Calculated properties

Task: estimate the DD-r2SCANH with spin-orbit coupling result for scheelite-type thorium orthogermanate.
Answer: minimum direct energy gap less the fundamental gap with the dielectric-dependent hybrid DD-r²SCANH 0.00 eV